Crystal  Symmetry  Functional  Result
Mn₃Li₈GeO₉  Cm  r²SCAN+U  conventional cell volume 451.1 Å³; number of atoms in the cell 42; volume per atom 10.74 Å³
Au₂Na  Fd-3m  SevenNet-0 (machine-learned potential)  cell volume V 503.9 Å³; number of formula units Z 8